Formula; Space group; Theory; Energy width ΔE of the hyperbolic window [eV]; avg. Im ε_inter for λ from 800 to 2500 nm
Mg5Pd2Pt; Pbam; DFT-r2SCAN; 0.00; 52